Simulation summary

Compound & Symmetry & Theory & Result \\
\hline
monoclinic Sr2Pt2Si & C2/c & r2SCAN meta-GGA & imaginary part of the interband dielectric function at 0.5 eV 37; imaginary part of the interband dielectric function at 0.75 eV 29; imaginary part of the interband dielectric function at 1 eV 23; imaginary part of the interband dielectric function at 1.25 eV 18; imaginary part of the interband dielectric function at 1.5 eV 13; imaginary part of the interband dielectric function at 2 eV 15 \\
Cu2HgSnTeS3 & Cm & r2SCAN meta-GGA & imaginary part of the interband dielectric function at 0.5 eV 3.8; imaginary part of the interband dielectric function at 0.75 eV 4.0; imaginary part of the interband dielectric function at 1 eV 4.5; imaginary part of the interband dielectric function at 1.25 eV 5.4; imaginary part of the interband dielectric function at 1.5 eV 7.4; imaginary part of the interband dielectric function at 2 eV 5.9 \\
orthorhombic BaLaSn3 & Cmcm & r2SCAN meta-GGA & imaginary part of the interband dielectric function at 0.5 eV 29; imaginary part of the interband dielectric function at 0.75 eV 32; imaginary part of the interband dielectric function at 1 eV 25; imaginary part of the interband dielectric function at 1.25 eV 21; imaginary part of the interband dielectric function at 1.5 eV 16; imaginary part of the interband dielectric function at 2 eV 15 \\
rhombohedral La3Pt8Ga & R3m & r2SCAN meta-GGA & imaginary part of the interband dielectric function at 3 eV 17; imaginary part of the interband dielectric function at 5 eV 9.2 \\
hexagonal Ti10Ga3As3 & P-62m & r2SCAN meta-GGA & imaginary part of the interband dielectric function at 0.5 eV 47; imaginary part of the interband dielectric function at 0.75 eV 35; imaginary part of the interband dielectric function at 1 eV 31; imaginary part of the interband dielectric function at 1.25 eV 31; imaginary part of the interband dielectric function at 1.5 eV 31; imaginary part of the interband dielectric function at 2 eV 23 \\
ScZrSe3 & C2/m & r2SCAN meta-GGA & imaginary part of the interband dielectric function at 0.5 eV 4.7; imaginary part of the interband dielectric function at 0.75 eV 1.8; imaginary part of the interband dielectric function at 1 eV 2.5; imaginary part of the interband dielectric function at 1.25 eV 4.2; imaginary part of the interband dielectric function at 1.5 eV 4.5; imaginary part of the interband dielectric function at 2 eV 2.6 \\
hexagonal Mg4Pt2GaSi & P-6m2 & r2SCAN meta-GGA & imaginary part of the interband dielectric function at 3 eV 12; imaginary part of the interband dielectric function at 5 eV 7.7 \\
orthorhombic Cu2Au3Zn & Cmmm & r2SCAN meta-GGA & imaginary part of the interband dielectric function at 0.5 eV 39; imaginary part of the interband dielectric function at 0.75 eV 16; imaginary part of the interband dielectric function at 1 eV 6.6; imaginary part of the interband dielectric function at 1.25 eV 3.2; imaginary part of the interband dielectric function at 1.5 eV 1.9; imaginary part of the interband dielectric function at 2 eV 2.7 \\
tetragonal MgNi4Si6 & I-42m & r2SCAN meta-GGA & imaginary part of the interband dielectric function at 0.5 eV 60; imaginary part of the interband dielectric function at 0.75 eV 82; imaginary part of the interband dielectric function at 1 eV 40; imaginary part of the interband dielectric function at 1.25 eV 26; imaginary part of the interband dielectric function at 1.5 eV 16; imaginary part of the interband dielectric function at 2 eV 12 \\
tetragonal Ag5Au3 & I-4m2 & r2SCAN meta-GGA & imaginary part of the interband dielectric function at 3 eV 4.6; imaginary part of the interband dielectric function at 5 eV 4.3 \\
orthorhombic MoCrMn & Imma & r2SCAN meta-GGA & imaginary part of the interband dielectric function at 3 eV 27; imaginary part of the interband dielectric function at 5 eV 12 \\
Ta4GaSiC2 & P-6m2 & r2SCAN meta-GGA & imaginary part of the interband dielectric function at 3 eV 15; imaginary part of the interband dielectric function at 5 eV 10 \\
trigonal Zr4CSb2P & P-3m1 & r2SCAN meta-GGA & imaginary part of the interband dielectric function at 3 eV 14; imaginary part of the interband dielectric function at 5 eV 8.5 \\
tetragonal VRh6Pt & P4/mmm & r2SCAN meta-GGA & imaginary part of the interband dielectric function at 3 eV 17; imaginary part of the interband dielectric function at 5 eV 4.6 \\
tetragonal BaRhAuP & P4/nmm & r2SCAN meta-GGA & imaginary part of the interband dielectric function at 0.5 eV 41; imaginary part of the interband dielectric function at 0.75 eV 34; imaginary part of the interband dielectric function at 1 eV 22; imaginary part of the interband dielectric function at 1.25 eV 26; imaginary part of the interband dielectric function at 1.5 eV 16; imaginary part of the interband dielectric function at 2 eV 8.9 \\
orthorhombic Nb6VAl & Cmmm & r2SCAN meta-GGA & imaginary part of the interband dielectric function at 3 eV 18; imaginary part of the interband dielectric function at 5 eV 13 \\